DFT results

Compound; Space group; measured; Functional; r2SCAN+SOC band gap [eV]
Cs3B3O4(OH)4·2H2O; Cmc2_1; -; r2SCAN + SOC; 5.02
Na4MgGe2Se6; C2; band gap = 2.53 eV; r2SCAN + SOC; 2.29